Computed values

Task: estimate the DFT-r2SCAN result for ScIr₃B₂ (P6/mmm).
Answer: cell volume V (Z = 1) 77.23 Å³ and volume per atom 12.87 Å³

Task: estimate the PBE+D3(BJ) result for In₂Te₃ (diindium tritelluride) (R3̄m).
Answer: cell volume V (hexagonal axes) 445.5 Å³ and number of formula units Z 3

Task: estimate the RPBE result for CsDyZnTe₃ (Cmcm).
Answer: cell volume V 967.0 Å³ and number of atoms in the cell 24

Task: estimate the MACE-MPA-0 (machine-learned potential) result for Sr2InSi (C2).
Answer: cell volume V (8 atoms) 256.7 Å³ and volume per atom 32.09 Å³

Q: What does MACE-MPA-0 (machine-learned potential) give for SnSi₆CGe₆ (R3m)?
A: The cell volume V (hexagonal axes) is 883.8 Å³ and the number of formula units Z is 3.

Task: estimate the DFT-r2SCAN result for monoclinic double perovskite Sr₂CoIrO₆ (C2/m).
Answer: cell volume V (20 atoms) 240.8 Å³

Task: estimate the AM05 result for CdCu6Si (P-6m2).
Answer: cell volume V (Z = 1) 99.36 Å³

Q: What does DFT-PBEsol give for CdHgZnTe₃ (P3m1)?
A: The cell volume V (Z = 1) is 193.2 Å³.